As3 Pd4 Sn1 Sr2 in P-4m2 was studied in r2SCAN, where its first-neighbor distance r(Pd–As) equals 2.49 Å, its first-neighbor distance r(Pd–Sn) equals 2.66 Å and its first-neighbor distance r(Sr–As) equals 3.34 Å.
CoO (cobalt monoxide) in R-3m was studied in r²SCAN+U, where its first-neighbor distance r(Co–O) equals 2.13 Å.